Formula	Symmetry	System	Functional	Electron effective mass [m_e]
Ba3SnHf2O9	P4/mmm	under an applied pressure of 1.5 GPa	PBEsol	0.44